MgZnLa2Ge2 (space group Immm) / GGA-PBEsol (remark: without LO-TO splitting) / ω_max(Γ) 257 cm⁻¹
triclinic CoRhF6 (cobalt rhodium fluoride) (space group P-1, triclinic) / r2SCAN+U / frequency of the highest phonon mode 634 cm⁻¹ / maximum ωLO(Γ) 634 cm⁻¹ / phonon band center 305 cm⁻¹ / ΘD from the first moment of the phonon DOS 584 K / largest phonon band gap 108 cm⁻¹ / ZPE 56.6 meV atom⁻¹
monoclinic Ta2V3P2 (tantalum vanadium phosphide) (space group C2/m, monoclinic) / r²SCAN / N(EF) 0.74 per eV per atom
Ruddlesden–Popper Ba3Zr2O7, at T = 300 K / r²SCAN / median mean free path of heat carriers 4.3 nm / median heat-carrier speed 3.0 km/s / median lifetime of the phonons responsible for heat conduction 2.3 ps
HfSSe, sheet, two layers, parallel, Se over S / GGA-PBEsol / computed smallest direct gap 1.599 eV
RbIn(SO4)2 (space group C2/m) / HSE / computed minimum direct band gap 6.14 eV / computed Eg^SOC 6.02 eV
La8FeAg2 (space group C2/m) / r²SCAN / La 5d partial density of states at the Fermi level per eV per La atom 0.91 / La 4f partial density of states at the Fermi level per eV per La atom 0.11 / Fe 3d partial density of states at the Fermi level per eV per Fe atom 0.60 / Ag 4d partial density of states at the Fermi level per eV per Ag atom 0.051
monoclinic Sc2GaAlN4 (scandium gallium aluminum nitride) (space group C2/m, monoclinic), neutral Al-on-Sc antisite, supercell size: 32 atoms, reference: pure elements / BLYP (remark: doubtful: it includes the strain energy of another functional's geometry) / defect formation enthalpy ΔHf 1.20 eV